First-principles data

We ran PBE on La4Sb3 in I-43d, cubic and found that its volume of the conventional unit cell (Z = 4) is 915.8 Å³.